{"compound": "Co4Pt3Mn2", "space_group": "C2/m", "system": "-3.6% (001) biaxial strain, out-of-plane dimension fixed", "method": "HSE06 hybrid DFT", "calculated energy gap [eV]": 0.00}